Calculated properties

We ran r2SCAN with HSE06 band edges on V(Ge) in NbRhGe [#216] (in the growth regime where the defect forms most readily) (remark: further charges may be stable) and found that its formation energy E_f of the defect with charge +2 for a Fermi level at the top of the valence band is 2.10 eV, its formation energy E_f of the defect with charge +1 for a Fermi level at the top of the valence band is 2.79 eV and its formation energy E_f of the defect with charge 0 for a Fermi level at the top of the valence band is 3.62 eV.
We ran r2SCAN+rVV10 with HSE06 band edges on NbIr3(110) (Pm-3m) deposited on LaAlO3(110) (Pm-3m) (remark: this method failed a lab check: a barrier's change between two metals on one substrate) and found that its n-type Schottky barrier height is 1.20 eV and its p-type Schottky barrier height is 3.67 eV.
We ran r2SCAN+rVV10 with HSE06 band edges on Pb(111)/polar orthorhombic hafnia-structured HfO2(110) and found that its n-type Schottky barrier height is 2.62 eV.
When Sc12Ni6Si [#204] is calculated with DFT-r2SCAN, the bulk modulus B is 83.2 GPa.
When Na2Al2Si3O10·2H2O [#43] is calculated with DFT-HSE06, the computed VBM–CBM gap is 6.41 eV.
We ran DFT (LDA) on AgBi3S6 [#2] (under uniaxial strain of +1.6% in the [010] direction) and found that its strain energy per atom is 1.296 meV atom⁻¹ and its stress along the uniaxial loading direction (positive for tension) is 1.119 GPa.
When Al5P2As2Sb [#44] (under 6 GPa pressure) is calculated with DFT-r2SCAN, the maximum first-shell P–neighbour separation r_max is 2.350 Å and the relative volume variation is -6.573 %.
When W5Au [#65] (using the Ta5Au cell parameters) is calculated with PET-MAD-S 1.6 (machine-learned potential) (remark: without LO-TO splitting), the highest Γ-point phonon frequency is 156 1/cm.
We ran DFT-r2SCAN on VW7 [#166] and found that its avg. Bader charge (V) is 0.84 e and its avg. Bader charge (W) is -0.12 e.
We ran SevenNet-l3i5 (machine-learned potential) on ScNb4Fe5 [#123] (under uniaxial strain of +1.2% in the [100] direction) and found that its strain energy per atom is 0.751 meV atom⁻¹ and its stress along the uniaxial loading direction (positive for tension) is 1.380 GPa.
We ran DFT-r2SCAN on the (0001) surface of LiFe6Ge4 [R-3m] (ending in 3 Fe over Ge) and found that its work function Φ is 4.64 eV.
We ran HSE06 + SOC on GaSb/In0.5Ga0.5As0.375Sb0.625 on AlSb(001) and found that its conduction band offset Ec(In0.5Ga0.5As0.375Sb0.625) − Ec(GaSb) is -0.398 eV, its valence band offset Ev(GaSb) − Ev(In0.5Ga0.5As0.375Sb0.625) is 0.177 eV, its computed bandgap of GaSb is 0.466 eV and its computed bandgap of In0.5Ga0.5As0.375Sb0.625 is 0.245 eV.